First-principles data

Compound  Space group  System  Functional  Remark  Result  measured
Ba3Ga2Al3  P63/mmc  Cu substituting for Ga, 1 in 8  r2SCAN  -  substitution energy E_sub 1.04 eV  -
TiRu3Be8  #156  -  r2SCAN  -  ρλ product along the least favorable axis 26.5 ×10⁻¹⁶ Ω m²  -
Ba3ZrRu2O9  #194  tungsten on the ruthenium site (W_Ru), 1 in every 4 substituted  revTPSS  doubtful: it includes the strain energy of another functional's geometry  substitution energy E_sub -3.92 eV  -
Tl2MgSnTe4  #10  -  r2SCAN+rVV10  -  formation enthalpy -0.46 eV per atom  -
La2GeTe  R-3m  -  r2SCAN+rVV10  metallic, and in good metals electrons carry most of the heat  Pugh ratio (K/G) 1.69; longitudinal elastic wave velocity (vl) 4.09 km/s; transverse elastic wave velocity vt 2.35 km/s; Debye velocity 2.62 km/s; Debye temperature (ΘD) 244 K; minimal lattice thermal conductivity (k_min) 0.48 W/m·K  -
TiSi2O6  C2/c  Nd on Ti's site  r2SCAN with HSE06 band edges  further charges may be stable  FWHM at 300 K of the luminescence from electron capture by a centre of charge 0 0.75 eV  -
NbVRhPt  #47  -  r2SCAN  -  V quadrupolar coupling constant CQ (absolute value) 0.752 MHz; maximum vanadium nuclear quadrupole resonance (NQR) frequency 0.160 MHz  -
melt-quenched amorphous Al0.25Si0.125O0.625  -  gallium on the aluminum site (Ga_Al), average over sites  HSE06  this method failed its lab check; a learned potential made the glass; HSE06 spreads holes too much in silica  transition level ε(0/-) measured from the VBM 5.16 eV; transition level ε(0/-) measured down from the CBM 0.57 eV; transition level ε(-/2-) measured from the VBM 4.19 eV; transition level ε(-/2-) measured down from the CBM 1.55 eV; transition level ε(0/2-) measured from the VBM 4.68 eV; transition level ε(0/2-) measured down from the CBM 1.06 eV  -
BaPr2PdO5  P4/mbm  (101) surface  the study of adsorption in HSE06+D4 (starting from r2SCAN's structures)  -  hydrogen adsorption energy E_ads at the HSE06-D4 level -1.211 eV  -
MnPd3Ga2  #10  -  r2SCAN  -  ⟨V_Bader⟩(Mn) 11.3 Å³; ⟨V_Bader⟩(Pd) 17.3 Å³; ⟨V_Bader⟩(Ga) 12.2 Å³  -
ilmenite-type LiNbO3  R-3  -2% biaxial strain in the (11-20) plane  HSE06  -  calculated minimum direct energy gap 5.502 eV; total energy per atom referenced to zero strain 4.633 meV/atom; average in-plane stress (tensile positive) -3.436 GPa  unstrained LiNbO3 (R3c): smallest direct gap = 4.0 eV (single crystal, 298 K, direct transition)
FeCu3Al4  #123  -  r2SCAN  -  normalized volume derivative of the magnetic moment, (V/M)(dM/dV) 6.45; bulk modulus B 135 GPa  -